With r²SCAN+U, we obtain for MnPO$_{4}$ in C2/c (T = 300 K) a median free path (heat carriers) of 37 nm, a median speed (heat carriers) of 3.8 km/s and a median lifetime (heat carriers) of 8.9 ps.